Computed values

crystal	space group	system	theory	remark	electronic thermal conductivity from the Wiedemann–Franz law at room temperature [W/mK]	lattice thermal conductivity (κ_l) along [100] [W/mK]	phonon thermal conductivity along b [W/mK]	lattice thermal conductivity along the c axis [W/mK]	experimental value
AlB2-type ZrB2	P6/mmm	300 K	r2SCAN meta-GGA	metallic, and in good metals electrons carry most of the heat; the lattice part leaves out scattering by electrons, so may be too high	140	94	94	83	thermal conductivity 140 W/(m K) (single crystal, in the basal plane, 298 K), thermal conductivity 98 W/(m K) (single crystal, along c, 298 K)